Simulation summary

According to optPBE-vdW, CuP2MoSe6 in C2/c, monoclinic (remark: doubtful: it includes the strain energy of another functional's geometry) has a relative energy vs. C2 ordering of 0.034 meV atom⁻¹.